Calculated properties

With DFT (r2SCAN), we obtain for TiGaAl₄ (No. 36) a V_zz(Ti) of 1.05 ×10²¹ V/m², an electric field gradient asymmetry η at the titanium nucleus of 0.99, an absolute value of the nuclear quadrupole coupling constant of titanium of 6.25 MHz, a maximum titanium nuclear quadrupole resonance (NQR) frequency of 1.20 MHz, a V_zz(Ga) of 3.33 ×10²¹ V/m² and an electric field gradient asymmetry η at the gallium nucleus of 0.82.

With DFT (r2SCAN), we obtain for CaRhRuO6 (P-31c) a V_zz(Ru) of 1.08 ×10²¹ V/m², an electric field gradient asymmetry η at the ruthenium nucleus of 0.00, an absolute value of the nuclear quadrupole coupling constant of ruthenium of 12.1 MHz, a maximum ruthenium nuclear quadrupole resonance (NQR) frequency of 3.62 MHz, a V_zz(O) of -5.38 ×10²¹ V/m² and an electric field gradient asymmetry η at the oxygen nucleus of 0.70.

Calculations on Zr3Fe2Ga4 (C2/m) with DFT (r2SCAN) yield a V_zz(Fe) of 7.10 ×10²¹ V/m² and an electric field gradient asymmetry η at the iron nucleus of 0.40.

Calculations on CaBiO₃ (No. 15) with DFT (r2SCAN) yield a V_zz(Ca) of 3.25 ×10²¹ V/m², an electric field gradient asymmetry η at the calcium nucleus of 0.80, an absolute value of the nuclear quadrupole coupling constant of calcium of 3.20 MHz and a maximum calcium nuclear quadrupole resonance (NQR) frequency of 0.640 MHz.

Calculations on InRhBr₆ (No. 5) with r2SCAN+rVV10 yield a V_zz(In) of 2.46 ×10²¹ V/m², an electric field gradient asymmetry η at the indium nucleus of 0.26, an absolute value of the nuclear quadrupole coupling constant of indium of 46.0 MHz, a maximum indium nuclear quadrupole resonance (NQR) frequency of 7.62 MHz, a V_zz(Rh) of 0.81 ×10²¹ V/m² and an electric field gradient asymmetry η at the rhodium nucleus of 0.89.

Calculations on ordered Sr₀.₅Ca₀.₅Zr₀.₅Ti₀.₅O₃ (No. 216) with DFT (r2SCAN) yield a V_zz(Sr) of 0.00 ×10²¹ V/m², a V_zz(Ca) of 0.00 ×10²¹ V/m², a V_zz(Zr) of 0.00 ×10²¹ V/m², a V_zz(Ti) of 0.00 ×10²¹ V/m², a V_zz(O) of 1.02 ×10²¹ V/m² and an electric field gradient asymmetry η at the oxygen nucleus of 0.64.

Calculations on Fe₃Sn (No. 221) with DFT (r2SCAN) yield a V_zz(Fe) of -5.07 ×10²¹ V/m², an electric field gradient asymmetry η at the iron nucleus of 0.00 and a V_zz(Sn) of 0.00 ×10²¹ V/m².

Calculations on cubic MnZrF6 (Fm-3m) with r2SCAN+U yield a V_zz(Mn) of 0.00 ×10²¹ V/m², a V_zz(Zr) of -0.005 ×10²¹ V/m², an electric field gradient asymmetry η at the zirconium nucleus of 0.00, an absolute value of the nuclear quadrupole coupling constant of zirconium of 0.022 MHz, a maximum zirconium nuclear quadrupole resonance (NQR) frequency of 0.007 MHz and a V_zz(F) of 6.14 ×10²¹ V/m².

Calculations on Sr2MnRh3As4 (P-4m2) with DFT (r2SCAN) yield a V_zz(Sr) of -0.86 ×10²¹ V/m², an electric field gradient asymmetry η at the strontium nucleus of 0.05, an absolute value of the nuclear quadrupole coupling constant of strontium of 6.37 MHz, a maximum strontium nuclear quadrupole resonance (NQR) frequency of 1.06 MHz, a V_zz(Mn) of 1.66 ×10²¹ V/m² and an electric field gradient asymmetry η at the manganese nucleus of 0.46.

Calculations on MnPd₅Sn₃ (No. 193) with DFT (r2SCAN) yield a V_zz(Mn) of -2.27 ×10²¹ V/m², an electric field gradient asymmetry η at the manganese nucleus of 0.00, an absolute value of the nuclear quadrupole coupling constant of manganese of 18.1 MHz, a maximum manganese nuclear quadrupole resonance (NQR) frequency of 5.44 MHz, a V_zz(Sn) of 13.8 ×10²¹ V/m² and an electric field gradient asymmetry η at the tin nucleus of 0.09.

Calculations on Zr2B (C2/m) with DFT (r2SCAN) yield a V_zz(B) of 0.43 ×10²¹ V/m², an electric field gradient asymmetry η at the boron nucleus of 0.10, an absolute value of the nuclear quadrupole coupling constant of boron of 0.419 MHz and a maximum boron nuclear quadrupole resonance (NQR) frequency of 0.210 MHz.

Calculations on C₁₂H₇N₃OS (No. 9) with r2SCAN+rVV10 yield a V_zz(O) of -14.7 ×10²¹ V/m², an electric field gradient asymmetry η at the oxygen nucleus of 0.04, an absolute value of the nuclear quadrupole coupling constant of oxygen of 9.12 MHz, a maximum oxygen nuclear quadrupole resonance (NQR) frequency of 2.73 MHz, a V_zz(S) of -22.5 ×10²¹ V/m² and an electric field gradient asymmetry η at the sulfur nucleus of 0.82.

Calculations on BaLaCrTiO₆ (No. 216) with r2SCAN+U yield a V_zz(Ti) of -0.028 ×10²¹ V/m², an electric field gradient asymmetry η at the titanium nucleus of 0.00, an absolute value of the nuclear quadrupole coupling constant of titanium of 0.168 MHz, a maximum titanium nuclear quadrupole resonance (NQR) frequency of 0.036 MHz, a V_zz(O) of -4.09 ×10²¹ V/m² and an electric field gradient asymmetry η at the oxygen nucleus of 0.62.

Calculations on LaAg₃Ga₂ (No. 12) with DFT (r2SCAN) yield a V_zz(La) of 3.33 ×10²¹ V/m², an electric field gradient asymmetry η at the lanthanum nucleus of 0.49, an absolute value of the nuclear quadrupole coupling constant of lanthanum of 16.6 MHz and a maximum lanthanum nuclear quadrupole resonance (NQR) frequency of 3.46 MHz.

With r2SCAN+rVV10, we obtain for C₁₄H₂₀CoN₁₀O₈ (No. 2) a V_zz(Co) of -12.3 ×10²¹ V/m², an electric field gradient asymmetry η at the cobalt nucleus of 0.35, an absolute value of the nuclear quadrupole coupling constant of cobalt of 125 MHz and a maximum cobalt nuclear quadrupole resonance (NQR) frequency of 26.4 MHz.

Calculations on YCu₂As₂O₄Te₂ (No. 12) with DFT (r2SCAN) yield a V_zz(As) of -26.6 ×10²¹ V/m², an electric field gradient asymmetry η at the arsenic nucleus of 0.64, an absolute value of the nuclear quadrupole coupling constant of arsenic of 200 MHz, a maximum arsenic nuclear quadrupole resonance (NQR) frequency of 107 MHz, a V_zz(O) of 8.11 ×10²¹ V/m² and an electric field gradient asymmetry η at the oxygen nucleus of 0.51.